Simulation summary

PtCu$_3$Al$_3$ [R3m], neutral missing Al atom (next to 6 Al and 6 Cu), 28-atom cell, from the pure elements | GGA-PBEsol | formation energy 1.51 eV
Ca6NbO8 [Fm-3m], neutral O vacancy (5-fold site), 30-atom cell, from the pure elements | SevenNet-l3i5 (machine-learned potential) | formation energy 5.98 eV
BaOsTeO6 [P312], neutral Li interstitial, 27-atom cell, from the pure elements | r²SCAN | formation energy -1.81 eV
CdHg$_5$Te$_6$ [P3m1], neutral missing Hg atom (site 4 of 5), 36-atom cell, from the pure elements | GGA-PBEsol (remark: doubtful) | formation energy 1.48 eV
Sr$_2$GeTe$_4$ [Ama2], neutral missing Ge atom, 28-atom cell, from the pure elements | GGA-PBEsol | formation energy 1.73 eV
Ca$_2$Bi$_2$O$_7$ [Imma], neutral missing Bi atom, site 4d at 0.25 0.25 0.75, Bi-rich | r²SCAN (remark: Another defect let the crystal relax to a form that is 4 meV per atom lower, so the crystal is unstable at 0 K) | formation energy 7.75 eV
Cr4SnSe8 [R-3m], neutral Cr vacancy (site 1 of 2), 26-atom cell, from the pure elements | GGA-PBEsol | formation energy 0.75 eV
CdSn$_3$Se$_4$ [R$\bar{3}$m], neutral Se-on-Sn antisite defect (site 2 of 2), 32-atom cell, from the pure elements | PET-MAD-S 1.6 (machine-learned potential) | formation energy 1.64 eV
Mg$_2$Y$_3$Sc [P4/mmm], neutral missing Y atom (next to 8 Mg and 6 Y), 54-atom cell, from the pure elements | WC (remark: doubtful: it includes the strain energy of another functional's geometry) | formation energy 1.70 eV
Mo$_3$Al$_8$ [C2/m], neutral missing Mo atom, site 2a at 0 0 0, Mo-rich | r²SCAN | formation energy 2.27 eV
MoPd$_6$Zn [P4/mmm], neutral Zn-on-Pd antisite defect (next to 4 Mo and 8 Pd), 32-atom cell, from the pure elements | SG4 (remark: doubtful: it includes the strain energy of another functional's geometry) | formation energy -0.06 eV
Co2NiAgAl4 [Cmmm], neutral Al-on-Ni antisite, 32-atom cell, from the pure elements | GGA-PBEsol | formation energy 1.88 eV